Formula; Space group; Method; Result
NaSrFe2O6; Fm-3m; DFT-r2SCAN; "largest atomic moment 2.94 μB; magnetisation 0.86 T; size of the spin polarisation at Fermi level 47 %"
MnRhPd; P4/nmm; DFT-r2SCAN; "largest atomic moment 3.91 μB; magnetisation 0.00 T; size of the spin polarisation at Fermi level 0.0 %; lead of parallel spins over the best other order -170.5 meV per magnetic atom"
SrFeO2F; Ima2; DFT-r2SCAN; "largest atomic moment 3.64 μB; magnetisation 0.00 T; lead of parallel spins over the best other order -382 meV per magnetic atom"
NbCo3Pt4; P4/mmm; DFT-r2SCAN; "largest atomic moment 2.24 μB; magnetisation 0.61 T; size of the spin polarisation at Fermi level 33 %; lead of parallel spins over the best other order 17 meV per magnetic atom"